| crystal | space group | system | theory | Sommerfeld coefficient γ [mJ/(mol K²)] | experiment |
|---|---|---|---|---|---|
| orthorhombic GaNb8 | No. 69 | - | PBEsol+DMFT | 23.409 | - |
| tetragonal B2CNi2Y | No. 139 | - | PBEsol+DMFT | 7.872 | Sommerfeld coefficient 19.02 mJ/(mol K²) (single crystal, normal state, heat capacity) |
| monoclinic PdSe4Te | No. 10 | - | PBEsol+DMFT | 5.634 | - |
| V7Cu | I4/mmm | - | PBEsol+DMFT | 32.552 | - |
| rhombohedral IrNiSnZr | No. 160 | -2.4% strain applied along the [11-20] axis | PBEsol+DMFT | 8.084 | - |
| AlB2-type B2Nb | No. 191 | -0.8% equibiaxial strain in (10-10) | PBEsol+DMFT | 2.655 | unstrained B2Nb (P6/mmm): Sommerfeld coefficient 2.331 mJ/(mol K²) |
| hexagonal Ag2Pd3Sr | No. 191 | - | PBEsol+DMFT | 3.840 | - |
| tetragonal Fe5Mn2Ti | No. 139 | - | PBEsol+DMFT | 64.680 | - |
| orthorhombic AsCaPd | No. 38 | - | PBEsol+DMFT | 3.105 | - |
| tetragonal CoCuGa8Rh6 | No. 139 | - | PBEsol+DMFT | 28.24 | - |
| trigonal Hf2Se3Te3Ti | No. 156 | P = 1 GPa | PBEsol+DMFT | 5.445 | - |
| orthorhombic Nb2Pt3 | No. 71 | - | PBEsol+DMFT | 7.220 | - |
| tetragonal Al5Co4W | No. 123 | - | PBEsol+DMFT | 20.35 | - |
| Ti2SnP | P63/mmc | - | PBEsol+DMFT | 12.664 | - |
| monoclinic BaCaNi | No. 11 | -1% strain applied along the [100] axis | PBEsol+DMFT | 3.861 | - |
| monoclinic H2O5V2 | No. 12 | (1 0 0) facet, 6.0 Å thick film | PBEsol+DMFT | 79.326 | - |